Calculated properties

When Ca2GaSn (#38) is calculated with r²SCAN, the conventional cell volume (8 atoms) is 226.5 Å³.

When HfZrTi2Mo8 (#156) is calculated with PBE, the volume of the unit cell (12 atoms) is 211.6 Å³ and the volume per atom is 17.63 Å³.

We ran PBE on LuAl2N3 (#71) and found that its unit cell volume is 124.9 Å³ and its number of formula units Z is 2.

When ordered Hf0.5Zr0.5Al2 (#216) is calculated with r²SCAN, the volume of the unit cell is 416.2 Å³ and the number of atoms in the cell is 24.

When Pt2Pd2Se6TeS (#1) is calculated with rev-vdW-DF2, the unit-cell volume is 271.1 Å³ and the number of atoms in the cell is 12.

When NbMoAl6 (#123) is calculated with r2SCAN+rVV10, the cell volume is 122.0 Å³ and the number of atoms in the cell is 8.

When Sc4InN5 (#71) is calculated with LDA, the volume of the unit cell is 224.2 Å³, the number of formula units Z is 2 and the volume per atom is 11.21 Å³.

When Ni4GeSi3 (Amm2) is calculated with MACE-MPA-0 (machine-learned potential) (remark: doubtful: it relaxed to a cell whose proportions differ from the given one's by over 8%), the volume of the conventional unit cell (16 atoms) is 191.3 Å³.

When ordered InP0.5As0.5 (#115) is calculated with PBE+D3(BJ), the unit-cell volume (4 atoms) is 108.0 Å³.

We ran r²SCAN on triniobium tin (#123) and found that its conventional cell volume (16 atoms) is 300.6 Å³.

We ran r2SCAN+rVV10 on NaNdTe2 (#166) and found that its volume of the unit cell (hexagonal axes) is 394.2 Å³, its number of formula units Z is 3 and its volume per atom is 32.85 Å³.

When Ti2NbMo3 (Amm2) is calculated with r²SCAN, the volume of the unit cell is 194.2 Å³ and the number of formula units Z is 2.

When ZnMnO3 (#148) is calculated with PBEsol, the unit-cell volume (hexagonal axes) is 289.2 Å³ and the number of atoms in the cell is 30.

We ran r²SCAN on Y2Sc2Pb2C (#139) and found that its conventional cell volume (14 atoms) is 328.7 Å³.

When La2TiFeO6 (Amm2) is calculated with PBE, the conventional cell volume (20 atoms) is 407.0 Å³.

We ran MS2 on bismuth selenoiodide (#62) and found that its cell volume V (12 atoms) is 407.2 Å³.